anti-ThCr2Si2-type Er2BiO2 (I4/mmm) / TM / volume 19.7 Å³ per atom
As2Mg6Mn (P-62m, no. 189) / PBEsol / volume 19.7 Å³ per atom
IKO3 (P21/m, no. 11) / HSE06 / computed smallest direct gap 4.073 eV [expt.: IKO3 (P1): optical gap = 4.02 eV (single crystal, 298 K, optical absorption edge)]
C2GaTi4 (021) (Cmcm, no. 63), terminated by Ga over Ti / r2SCAN / work function 4.17 eV
MgFePt2 (P4/mmm) / r2SCAN / absorption of a small sphere in water (400 to 700 nm) 11 μm²/μm³ / absorption of a small sphere in water (700 to 1350 nm) 3.1 μm²/μm³
Pt8Zn (I4/mmm, no. 139) / r2SCAN / reflectance (450 nm) 65 % / reflectance (550 nm) 71 % / reflectance (633 nm) 73 % / reflectance (650 nm) 74 %
BiGeS3Tl (P21/m, no. 11) / r²SCAN+rVV10 / electron mass (along c) 0.25 m_e / electron mass (along b) 0.27 m_e / electron mass (normal to the bc plane) 0.92 m_e
Cd3Mg2Se5 (I-4m2, no. 119), Tb_{Cd}, Wyck. 4e, frac. coords [0, 0, 0.2] / r²SCAN+rVV10 with HSE06 band edges (remark: 4f levels left out) / transition level above valence band (+1/0) 2.22 eV / transition level below conduction band (+1/0) 0.03 eV
CaFe2Ga9 (P6/mmm, no. 191) / r2SCAN (remark: metallic, and in good metals electrons carry most of the heat) / bulk over shear modulus 1.71 / longitudinal sound speed 4.76 km/s / transverse sound speed 2.73 km/s / mean sound speed 3.03 km/s / Debye temperature 353 K / minimum lattice thermal conductivity 0.87 W/(m K)
Ni7Pt (Fm-3m, no. 225) / r2SCAN / magnetisation 0.72 T / spin polarisation at Fermi level -73 %
CuFrO8S2 (P-1, no. 2) / r²SCAN shifted to the HSE06 gap / computed onset above band gap 0.03 eV / onset of direct absorption at 10 per μm 2.40 eV / direct absorption at 589 nm 0.00 per μm / efficiency of an ideal solar cell 0.5 μm thick by direct absorption 17.3 %
AgRh5Zn6 (Immm, no. 71) / r2SCAN / energy to give off solid Zn 0.61 eV per Zn atom / mass that the first step gives off as Zn 6.4 %
Na3BS3 (C2/c) / r2SCAN / mean on site force constant (Na) 35 N/m / mean on site force constant (B) 272 N/m / mean on site force constant (S) 141 N/m
P21/c La2Si2O7(001) on Pnma GeSe(100) / r²SCAN+rVV10 / shortest distance across 1.89 Å
AsBiCa4O (I4mm, no. 107), n-type carriers / r²SCAN + spin-orbit coupling / Seebeck coefficient at 900 K (doping 1e+18 per cm³) -528 μV/K / Seebeck coefficient at 900 K (doping 1e+19 per cm³) -338 μV/K / Seebeck coefficient at 900 K (doping 1e+20 per cm³) -169 μV/K / Seebeck coefficient at 900 K (doping 1e+21 per cm³) -83 μV/K
Hf4MgN2Te (P-6m2, no. 187) / r2SCAN / volume 17.1 Å³ per atom
C14H16N2OS (P21, no. 4) / r²SCAN+rVV10 shifted to the HSE06 gap / refractive index at 589 nm (along b) 1.72 / refractive index at 589 nm (along c) 1.84 / refractive index at 589 nm (perpendicular to the bc plane) 1.93
Al4Ga6N12ScY (C2, no. 5) / HLE17 / hole mass (harmonic mean over directions) 2.286 m_e
post-perovskite F3MgNa / r2SCAN / elastic constant (C44) 27.7 GPa / elastic constant (C55) 28.5 GPa / elastic constant (C66) 38.3 GPa
CaF6Mn (010) (C2/m, no. 12), thickness t = 14.3 Å / PBEsol / net moment 0.38 μB per atom
Au8In2Mg (C2/m, no. 12) / r2SCAN / absorption of a small sphere in water (400 to 700 nm) 18 μm²/μm³ / absorption of a small sphere in water (700 to 1350 nm) 2.4 μm²/μm³
CuF11NaZr2 (P-1, no. 2) / r2SCAN / rms displacement along one axis at 0 K (Na) 0.075 Å / rms displacement along one axis at 0 K (Cu) 0.043 Å / rms displacement along one axis at 0 K (Zr) 0.036 Å / rms displacement along one axis at 0 K (F) 0.072 Å
BaF8Mo2 (Immm, no. 71) / r²SCAN+U / distance to the next valence band of its spin 0.04 eV
Pu2Ti2O7 (C2/m) / r²SCAN+U / energy above hull 99 meV/atom / density 6.58 g/cm³